r²SCAN gives a Nb4AlGeC2(11-20) slab (P-6m2) (t_film = 4.7 Å) a mean distance to the nearest neighbour of 2.254 Å, a distance between the film's outermost nuclei of 3.605 Å and a shortest distance between two atoms of 2.058 Å.

r²SCAN gives a SrRh2Bi2(100) slab (P2_1/m) (t_film = 9.6 Å) a mean distance to the nearest neighbour of 2.752 Å, a distance between the film's outermost nuclei of 7.746 Å and a shortest distance between two atoms of 2.604 Å.

r²SCAN gives a BaGa2Ge2(010) slab (Cmcm) (t_film = 10.7 Å) a mean distance to the nearest neighbour of 2.707 Å, a distance between the film's outermost nuclei of 8.629 Å and a shortest distance between two atoms of 2.474 Å.

r²SCAN gives Ag2CdPbS2Se2 (Fmm2) (+2.4% shear deformation between [100] and [010]) a mean distance to the nearest neighbour of 2.563 Å, a shortest distance from Pb to its first shell of neighbours of 2.572 Å and a longest distance from Pb to its first shell of neighbours of 2.661 Å.